Simulation summary

formula & method & shortest distance across [Å] & interface dipole [eV] \\
\hline
L12 NbRh$_3$(110)/orthorhombic ScAlN$_2$(110) [wurtzite (10-10)] interface & r2SCAN+rVV10 & 2.05 & 1.13 \\
body-centered cubic K(100)/stannite-type Ag$_2$ZnSnS$_4$(001) interface & r2SCAN+rVV10 & 3.15 & -2.26 \\
MgCu2-type YNi$_2$(111)/trigonal Ag$_2$BaS$_2$(0001) interface & r2SCAN+rVV10 & 2.48 & -0.862 \\
rhombohedral As(0001)/β-SiB$_3$(110) interface & r2SCAN+rVV10 & 2.07 & 0.16 \\